Formula; Space group; Functional; Result
Bi2SSeTe; P2_1/m; rVV10; volume per atom 31.5 Å³ per atom
W4Cr9; R-3m; r2SCAN; DOS at the Fermi level 0.66 per eV per atom
Pd4Pt4Au; I4/mmm; r2SCAN; "average net Bader charge per Pd atom 0.11 e; average net Bader charge per Pt atom -0.10 e; average net Bader charge per Au atom -0.03 e"
RbAgBaI4; P2_1/m; r2SCAN+rVV10; "electric field gradient Vzz at Ba 6.40 ×10²¹ V/m²; electric field gradient asymmetry η at the barium nucleus 0.83; magnitude of e²qQ/h at the Ba site 36.5 MHz; highest ν_NQR(Ba) 20.3 MHz"